Calculated properties

intermetallic CaIn2 in #74
functional: the RPA on formation and cohesion (on r2SCAN's orbitals)
remark: from fcc In
formation energy by the RPA: -0.39 eV per atom

yttrium scandium oxide YSc3O6 in #146
functional: the RPA on formation and cohesion (on r2SCAN's orbitals)
formation energy by the RPA: -3.84 eV per atom
cohesive energy by the RPA: 6.92 eV per atom